First-principles data

| Formula | Symmetry | Theory | Remark | Result |
|---|---|---|---|---|
| BaAg₃Ga | I4mm, #107 | r²SCAN | - | conventional cell volume 241.1 Å³; number of formula units Z 2 |
| Ga₅Al₃Sb₈ | R3m, #160 | GGA-PBEsol | - | conventional cell volume (hexagonal axes) 1381 Å³; number of formula units Z 3 |
| Cu₂STe | R3m, #160 | GGA-PBEsol | - | conventional cell volume (hexagonal axes, 36 atoms) 721.6 Å³ |
| wurtzite HgS | - | MACE-MPA-0 (machine-learned potential) | - | conventional cell volume 108.6 Å³; number of atoms in the cell 4 |
| FeCo₂Pt₆Ni₃ | C2/m, #12 | GGA-PBEsol | - | conventional cell volume (Z = 2) 312.2 Å³ |
| UAs₂ | P4/nmm, #129 | HSE | doubtful | conventional cell volume (Z = 2) 132.2 Å³; volume per atom 22.04 Å³ |
| InGa2AlS6 | R3 | GGA-PBE | - | conventional cell volume (hexagonal axes, 30 atoms) 581.8 Å³; volume per atom 19.39 Å³ |
| Fe₂InCrSe₆ | C2/m, #12 | r²SCAN | - | conventional cell volume 1005 Å³; number of formula units Z 4 |
| BiScS₂ | P1, #1 | r²SCAN+rVV10 | - | conventional cell volume (Z = 2) 200.6 Å³ |
| PdPt₂Be₃ | P3̄m1, #164 | r²SCAN | - | conventional cell volume (6 atoms) 67.56 Å³ |
| CoPd₃ | Pm3̄m, #221 | r²SCAN | - | conventional cell volume 56.96 Å³; number of atoms in the cell 4; volume per atom 14.24 Å³ |
| ZrNi₂P₂ | I4/mmm, #139 | DFT-LDA | - | conventional cell volume (10 atoms) 124.2 Å³ |
| GaAlNP | P3m1 | PET-OMat-S (machine-learned potential) | - | conventional cell volume (Z = 1) 61.75 Å³ |
| Sr₂TaPt₇P₃ | I4̄m2, #119 | r²SCAN | - | conventional cell volume (26 atoms) 461.8 Å³; volume per atom 17.76 Å³ |
| NbSe2Cl2 | P-1 | r²SCAN+D3(BJ) | - | conventional cell volume (Z = 2) 236.2 Å³ |
| PtAu | P4/mmm, #123 | EAM (force field) | - | conventional cell volume 34.10 Å³; number of formula units Z 1 |
| TiCr2B4 | Immm | r²SCAN | - | conventional cell volume (14 atoms) 119.6 Å³ |
| Nb3Ru4Ti | I4/mmm | HSE | - | conventional cell volume (16 atoms) 243.7 Å³ |
| FePdNi₆ | P4/mmm, #123 | r²SCAN | - | conventional cell volume (8 atoms) 90.39 Å³ |
| ZrMn₆Ga₆ | Imm2, #44 | r²SCAN | - | conventional cell volume 392.6 Å³; number of formula units Z 2 |
| HfO | P6̄2m, #189 | r²SCAN | doubtful | conventional cell volume 74.63 Å³; number of formula units Z 3 |
| LaPtInGa2 | F222 | MS-PBEl | - | conventional cell volume 414.4 Å³; number of formula units Z 4 |
| Cs4Rb2OTe2 | C2/m | GGA-PBEsol | - | conventional cell volume 705.5 Å³; number of formula units Z 2 |
| La₆AlInN₂ | Fm3̄m, #225 | optB88-vdW | - | conventional cell volume 1093 Å³; number of formula units Z 4; volume per atom 27.31 Å³ |
| CaYAg6 | C2/m | r²SCAN | - | conventional cell volume (16 atoms) 323.4 Å³ |
| Zr4IrRhCo2 | Amm2 | GGA-PBEsol | - | conventional cell volume (Z = 2) 270.1 Å³ |
| Sr₅CaO₆ | C2/m, #12 | HSE | - | conventional cell volume (24 atoms) 399.8 Å³ |
| Ca₄HgSe₅ | R3m, #160 | r²SCAN+rVV10 | - | conventional cell volume (hexagonal axes) 1008 Å³; number of formula units Z 3; volume per atom 33.61 Å³ |
| GaAl₃N₄ | P3m1, #156 | PET-MAD-S 1.6 (machine-learned potential) | - | conventional cell volume (8 atoms) 85.28 Å³ |
| Mg₃Hg₂Se₅ | C2, #5 | r²SCANh | - | conventional cell volume 546.8 Å³; number of atoms in the cell 20; volume per atom 27.34 Å³ |
| HfTiSi | Ima2, #46 | BEEF-vdW | - | conventional cell volume 205.9 Å³; number of formula units Z 4 |
| CuHg₂AlSe₄ | I4̄2m, #121 | HSE | - | conventional cell volume (16 atoms) 407.7 Å³ |